Calculated properties

LaO₂SbY (I4mm)
functional: vdW-DF2
volume of the conventional unit cell (Z = 2): 229.4 Å³

anatase TiO2 (I41/amd)
functional: r²SCAN
unit-cell volume: 136.8 Å³
number of formula units Z: 4

Cu₃S₂Se₂Ta (Cmm2)
functional: GGA-PBE
cell volume (Z = 2): 359.6 Å³

Na₂O (P6₃/mmc)
functional: revPBE+D3
remark: doubtful: it relaxed to a cell whose proportions differ from the given one's by over 8%
volume of the conventional unit cell (Z = 2): 78.42 Å³
volume per atom: 13.07 Å³

Nb3Mn3ZnSi2 (P-6)
functional: r²SCAN
unit cell volume: 134.0 Å³
number of atoms in the cell: 9

CsCoS2 (Immm)
functional: GGA-PBEsol
cell volume V (16 atoms): 412.5 Å³

Al₂AuIn₃Sb₆ (Pmm2)
functional: GGA-PBEsol
conventional cell volume: 380.5 Å³
number of formula units Z: 1

FeN2 (Pa-3)
functional: r²SCAN
unit-cell volume: 97.32 Å³
number of atoms in the cell: 12

Bi₂S₄Sr (Pnma)
functional: r2SCAN+rVV10
unit cell volume: 719.0 Å³
number of atoms in the cell: 28

vacancy-ordered double perovskite Br₆Cs₂Te
functional: r2SCAN+rVV10
conventional cell volume: 1283 Å³
number of atoms in the cell: 36
volume per atom: 35.65 Å³

Ti5Al2C3 (R-3m)
functional: revTPSS
unit cell volume (hexagonal axes, Z = 3): 391.3 Å³

H₃Mg₃Sb (Pm3̄m)
functional: GGA-PBE
cell volume (7 atoms): 144.7 Å³

As₅GaIn₄ (Imm2)
functional: GGA-PBEsol
conventional cell volume: 539.9 Å³
number of atoms in the cell: 20

PdSeTe (Pmn2₁)
functional: SG4
volume of the unit cell (Z = 2): 133.5 Å³
volume per atom: 22.25 Å³

CoHfLi₂P₂ (P4̄m2)
functional: PET-OMat-S (machine-learned potential)
volume of the unit cell (6 atoms): 96.69 Å³

HgTe (P6₃mc)
functional: rSCAN
unit cell volume (Z = 6): 429.3 Å³

Cu3Te2Se (P-6m2)
functional: SevenNet-l3i5 (machine-learned potential)
unit cell volume (12 atoms): 287.5 Å³

Al₂In₃Pt₂ (Immm)
functional: r²SCAN
volume of the conventional unit cell (Z = 4): 579.3 Å³

cristobalite-type AlO₄P (I4̄)
functional: DFT-LDA
volume of the conventional unit cell: 181.7 Å³
number of formula units Z: 2
volume per atom: 15.15 Å³

O₂Zr (Pbcn)
functional: HSE
unit cell volume: 148.6 Å³
number of atoms in the cell: 12

Zn4AlVO8 (P2/m)
functional: GGA-PBE
unit cell volume: 147.0 Å³
number of atoms in the cell: 14

BeCrRu₂ (Fm3̄m)
functional: DFT-LDA
conventional cell volume (Z = 4): 181.5 Å³
volume per atom: 11.35 Å³

Cu₃NaO₄ (Pmmm)
functional: r²SCAN
cell volume (8 atoms): 85.92 Å³
volume per atom: 10.74 Å³

CdO₄Se (Cmcm)
functional: PET-OMat-S (machine-learned potential)
cell volume V: 367.0 Å³
number of atoms in the cell: 24

O₁₂Rb₄Re₂W (I4̄2d)
functional: r²SCAN
volume of the unit cell (Z = 4): 1667 Å³

AsTa (I4₁md)
functional: HISS
unit cell volume (8 atoms): 136.0 Å³
volume per atom: 17.00 Å³

HfMo₂Nb (Fm3̄m)
functional: DFT-LDA
cell volume V (Z = 4): 264.2 Å³
volume per atom: 16.51 Å³

Cd₃Mg₂SSe₄ (R3m)
functional: HSE
unit cell volume (hexagonal axes, 30 atoms): 816.8 Å³

OsSiZr (Pnma)
functional: r²SCAN
cell volume (Z = 4): 194.3 Å³

LiMoOP (Pmma)
functional: PET-OMat-S (machine-learned potential)
volume of the unit cell (8 atoms): 120.1 Å³

AgRhYZn (F4̄3m)
functional: r²SCAN
cell volume (16 atoms): 287.7 Å³

HfRhRuZn (Pmmm)
functional: r²SCAN
cell volume V: 60.04 Å³
number of atoms in the cell: 4
volume per atom: 15.01 Å³